r²SCAN gives FePdP6 (iron palladium phosphide) [C2/m, #12] a convex hull distance ΔE_hull of 24 meV/atom, a cohesive energy of 4.02 eV atom⁻¹, a DOS(EF) of 0.04 per eV per atom, a γ_band of 0.88 mJ/(mol K²) and a mass per unit volume of 4.68 g/cm³.

r²SCAN gives Ni12Pt3Al intermetallic [P4/mmm, #123] a convex hull distance ΔE_hull of 39 meV/atom, a cohesive energy of 4.94 eV atom⁻¹, a DOS(EF) of 1.12 per eV per atom, a γ_band of 42.4 mJ/(mol K²), a mass per unit volume of 11.72 g/cm³ and a formation enthalpy with spin-orbit coupling of -0.160 eV atom⁻¹.

r²SCAN gives Ba3Pd2Ag7 intermetallic [R-3m, #166] a convex hull distance ΔE_hull of 90 meV/atom, a cohesive energy of 3.10 eV atom⁻¹, a DOS(EF) of 0.52 per eV per atom, a γ_band of 14.6 mJ/(mol K²) and a mass per unit volume of 8.18 g/cm³.

r²SCAN gives LaZn2GeN [Cmcm, #63] a convex hull distance ΔE_hull of 29 meV/atom, a cohesive energy of 3.75 eV atom⁻¹, a DOS(EF) of 0.14 per eV per atom, a γ_band of 1.60 mJ/(mol K²) and a mass per unit volume of 7.03 g/cm³.

r²SCAN gives MgHfZnSn intermetallic [Pmmm, #47] a convex hull distance ΔE_hull of 113 meV/atom, a cohesive energy of 3.40 eV atom⁻¹, a DOS(EF) of 0.35 per eV per atom, a γ_band of 3.32 mJ/(mol K²), a mass per unit volume of 8.36 g/cm³ and a formation enthalpy with spin-orbit coupling of -0.203 eV atom⁻¹.

r²SCAN predicts that YbOsB4 (ytterbium osmium boride) [Pbam, #55] has a convex hull distance ΔE_hull of 0.0 meV/atom, a cohesive energy of 6.40 eV atom⁻¹, a DOS(EF) of 0.38 per eV per atom, a γ_band of 5.34 mJ/(mol K²), a mass per unit volume of 11.29 g/cm³ and a formation enthalpy with spin-orbit coupling of -0.587 eV atom⁻¹.

r²SCAN+rVV10 gives Ac3Bi2Te [Immm] a convex hull distance ΔE_hull of 0.0 meV/atom, a cohesive energy of 4.67 eV atom⁻¹, a DOS(EF) of 0.33 per eV per atom, a γ_band of 4.68 mJ/(mol K²), a mass per unit volume of 8.63 g/cm³ and a formation enthalpy with spin-orbit coupling of -1.465 eV atom⁻¹.

r²SCAN gives VRu4Ga3 intermetallic [I4/mmm, #139] a convex hull distance ΔE_hull of 1 meV/atom, a cohesive energy of 5.25 eV atom⁻¹, a DOS(EF) of 0.66 per eV per atom, a γ_band of 12.48 mJ/(mol K²) and a mass per unit volume of 10.3 g/cm³.

r²SCAN gives CaMgAgIn intermetallic [F-43m, #216] a convex hull distance ΔE_hull of 88 meV/atom, a cohesive energy of 2.58 eV atom⁻¹, a DOS(EF) of 0.48 per eV per atom, a γ_band of 4.56 mJ/(mol K²) and a mass per unit volume of 5.16 g/cm³.

r²SCAN predicts that Y2Zr4Ga3C3 [C2/c] has a convex hull distance ΔE_hull of 81 meV/atom, a cohesive energy of 6.00 eV atom⁻¹, a DOS(EF) of 0.32 per eV per atom, a γ_band of 9.1 mJ/(mol K²) and a mass per unit volume of 6.12 g/cm³.

r²SCAN gives Ba3Pt2Ag2Zn4 [P-3m1] a convex hull distance ΔE_hull of 107 meV/atom, a cohesive energy of 3.05 eV atom⁻¹, a DOS(EF) of 0.33 per eV per atom, a γ_band of 8.7 mJ/(mol K²), a mass per unit volume of 7.40 g/cm³ and a formation enthalpy with spin-orbit coupling of -0.390 eV atom⁻¹.

r²SCAN+rVV10 predicts that YZnTe2 [Amm2] has a convex hull distance ΔE_hull of 109 meV/atom, a cohesive energy of 3.84 eV atom⁻¹, a DOS(EF) of 0.20 per eV per atom, a γ_band of 1.84 mJ/(mol K²), a mass per unit volume of 6.53 g/cm³ and a formation enthalpy with spin-orbit coupling of -1.073 eV atom⁻¹.

r²SCAN gives V4IrGaC2 (vanadium iridium gallium carbide) [P-6m2, #187] a convex hull distance ΔE_hull of 1 meV/atom, a cohesive energy of 6.10 eV atom⁻¹, a DOS(EF) of 0.51 per eV per atom, a γ_band of 9.60 mJ/(mol K²), a mass per unit volume of 8.81 g/cm³ and a formation enthalpy with spin-orbit coupling of -0.612 eV atom⁻¹.

r²SCAN gives MgAu8Sn2 intermetallic [Immm, #71] a convex hull distance ΔE_hull of 43 meV/atom, a cohesive energy of 3.39 eV atom⁻¹, a DOS(EF) of 0.28 per eV per atom, a γ_band of 7.4 mJ/(mol K²), a mass per unit volume of 14.4 g/cm³ and a formation enthalpy with spin-orbit coupling of -0.157 eV atom⁻¹.

r²SCAN gives Sr6RuIr2O12 (strontium ruthenium iridium oxide) [C2/m, #12] a convex hull distance ΔE_hull of 16 meV/atom, a cohesive energy of 5.35 eV atom⁻¹, a DOS(EF) of 0.24 per eV per atom, a γ_band of 12.0 mJ/(mol K²), a mass per unit volume of 6.90 g/cm³ and a formation enthalpy with spin-orbit coupling of -2.255 eV atom⁻¹.

r²SCAN predicts that Hf2ZrTiN4 (hafnium zirconium titanium nitride) [P2/m, #10] has a convex hull distance ΔE_hull of 63 meV/atom, a cohesive energy of 7.17 eV atom⁻¹, a DOS(EF) of 0.35 per eV per atom, a γ_band of 6.64 mJ/(mol K²), a mass per unit volume of 10.17 g/cm³ and a formation enthalpy with spin-orbit coupling of -1.885 eV atom⁻¹.